Simulation summary

When Ta4VS8 (Cm) is calculated with r²SCAN, the volume of the unit cell (Z = 2) is 483.3 Å³.

When SrOs2O6 (P-31m) is calculated with HSE, the volume of the unit cell (Z = 1) is 126.2 Å³ and the volume per atom is 14.02 Å³.

We ran r²SCAN on LiSiC2 (I4_1/a) and found that its volume of the unit cell is 1068 Å³ and its number of formula units Z is 16.

We ran optPBE-vdW on MoRu (P-6m2) and found that its volume of the unit cell is 29.78 Å³, its number of atoms in the cell is 2 and its volume per atom is 14.89 Å³.

We ran r²SCAN+rVV10 on Mg2SnGeP4 (I-4) and found that its volume of the unit cell is 373.3 Å³ and its number of atoms in the cell is 16.

We ran r²SCAN on spinel MgIn2O4 (Fd-3m) and found that its volume of the unit cell is 715.7 Å³, its number of atoms in the cell is 56 and its volume per atom is 12.78 Å³.

When Ti2Ir2SiGe (Pmn2_1) is calculated with r²SCAN, the volume of the unit cell is 178.2 Å³ and the number of formula units Z is 2.

We ran r²SCAN on zinc succinate (ZnH4C4O4) (C2) and found that its volume of the unit cell (Z = 2) is 273.0 Å³.

We ran r²SCAN on LaScSe2 (R-3m) and found that its volume of the unit cell (hexagonal axes, 12 atoms) is 289.8 Å³.

We ran r²SCAN+rVV10 on SnGeTe2 (Pmc21) and found that its volume of the unit cell is 242.1 Å³ and its number of atoms in the cell is 8.

We ran PBE+U on Eu2IrGa3 (P6_3/mmc) and found that its volume of the unit cell (12 atoms) is 250.8 Å³.

When LaRh3Si2 (P6/mmm) is calculated with r²SCAN, the volume of the unit cell is 99.60 Å³ and the number of formula units Z is 1.

We ran RPBE on pyrite-type zinc disulfide and found that its volume of the unit cell is 224.8 Å³ and its number of formula units Z is 4.

When BaSrAuBi (F-43m) is calculated with r²SCAN, the volume of the unit cell (Z = 4) is 545.6 Å³.

We ran GGA-PBE on tantalum tetratelluride (TaTe4) (P4/mcc) and found that its volume of the unit cell (Z = 2) is 311.1 Å³.

We ran LDA on MgCuO2 (P4mm) and found that its volume of the unit cell (Z = 3) is 146.6 Å³.

When CrMn2 (Fd-3m) is calculated with MS2, the volume of the unit cell (Z = 8) is 259.9 Å³.

When Rh3Ga2S2 (R-3m) is calculated with rev-vdW-DF2, the volume of the unit cell (hexagonal axes) is 341.5 Å³ and the number of atoms in the cell is 21.

When pyrochlore bismuth pyrostannate (Fd-3m) is calculated with MACE-MPA-0 (machine-learned potential), the volume of the unit cell (Z = 8) is 1229 Å³ and the volume per atom is 13.96 Å³.

We ran GGA-PBEsol on AlAsS4 (I-4) and found that its volume of the unit cell (Z = 2) is 279.9 Å³.

When Hf3Nb5Ru4 (I4/mmm) is calculated with r²SCAN+D3(BJ)-ATM+SOC, the volume of the unit cell (24 atoms) is 411.3 Å³ and the volume per atom is 17.14 Å³.

We ran r²SCAN on covellite CuS (P63/mmc) and found that its volume of the unit cell (12 atoms) is 201.2 Å³.

We ran GGA-PBEsol on ScAl3N4 (P3m1) and found that its volume of the unit cell is 90.81 Å³ and its number of formula units Z is 1.

When GdVB4 (Cmmm) is calculated with r²SCAN, the volume of the unit cell (24 atoms) is 243.8 Å³.